Calculated properties

We ran optPBE-vdW on YScCu2Te4 [P2/m] and found that its calculated energy band gap is 0.3 eV.
When SrPbCu2As2 [P-3m1] (keeping the SrBaCu2As2 lattice) is calculated with BEEF-vdW, the DOS near E_F (about ±0.2 eV) is 0.188 states/eV per atom.
We ran r²SCAN on Ba2CaSi2O6 [R-3m] and found that its Ca NQCC (absolute value) is 0.088 MHz, its highest pure quadrupole resonance frequency of calcium is 0.019 MHz, its electric field gradient V_zz at Si is -2.20 ×10²¹ V/m², its EFG asymmetry (Si) is 0.00, its electric field gradient V_zz at O is 1.66 ×10²¹ V/m² and its EFG asymmetry (O) is 0.40.
When MnIrTe [F-43m] is calculated with HSE06, the net magnetic moment μ is 1.4 μB per atom.
When InGaSTe [Pm] (+1% biaxial strain in the (001) plane) is calculated with DSH, the calculated energy band gap is 1.5 eV.
When a bromine-on-selenium substitution (3-fold site) in Sb8Se3 [C2/m] (substitution level 1/9) is calculated with rVV10, the DOS near E_F (about ±0.4 eV) is 0.276 states/eV per atom.
When Mg6AlSn [P4/mmm] is calculated with r²SCAN, the spectral position of the reflectivity minimum is 720 nm and the reflectivity at the dip wavelength is 74 %.
We ran HSE06 on Hf3Ru4Zn [R-3m] ((0001) plane strained biaxially by +1%) and found that its calculated energy band gap is 0.0 eV.
We ran r²SCAN on Sc4Nb2Al3C3 [C2/c] and found that its mean net atomic charge of Sc from Bader analysis is 1.58 e, its mean net atomic charge of Nb from Bader analysis is 1.19 e, its mean net atomic charge of Al from Bader analysis is -0.87 e and its mean net atomic charge of C from Bader analysis is -2.03 e.
When In2TeSe4 [I4/m] (T = 600 K) is calculated with r2SCAN+rVV10, the median heat-carrier MFP is 24 nm, the median v_g of heat-carrying phonons is 1.6 km s⁻¹ and the median τ_ph (heat carriers) is 14 ps.
We ran r²SCAN on YbPtGa [Pnma] and found that its color coordinate L* is 75, its CIE 1976 a* coordinate is 5, its color parameter b* is 1 and its C* is 5.
When RbBeSnBr5 [C2/c] is calculated with r2SCAN+rVV10, the average Bader volume of Rb is 29.9 Å3, the average Bader volume of Be is 2.2 Å3, the average Bader volume of Sn is 23.9 Å3 and the average Bader volume of Br is 41.1 Å3.
We ran r²SCAN on Sr4Ca3Pd2 [C2/m] and found that its stiffness coefficient c46 is -0.8 GPa.
When a fcc Ag (111)/rhombohedral Th3N4 (0001) junction is calculated with r2SCAN+rVV10, the shortest interatomic distance across the interface is 2.49 Å and the dipole-induced potential shift at the interface is 1.12 eV.
We ran r2SCAN + spin-orbit coupling on free carriers (electrons) in CrW3O12 [P1] and found that its Seebeck coefficient at 300 K and a carrier concentration of 1e+18 cm⁻³ is -746 uV/K, its Seebeck coefficient at 300 K and a carrier concentration of 1e+19 cm⁻³ is -548 uV/K, its Seebeck coefficient at 300 K and a carrier concentration of 1e+20 cm⁻³ is -352 uV/K and its Seebeck coefficient at 300 K and a carrier concentration of 1e+21 cm⁻³ is -165 uV/K.
When Ti2Fe [I4/mmm] (+0.5% biaxial strain in the (110) plane) is calculated with r²SCAN, the mean atomic volume is 14 Å³/atom.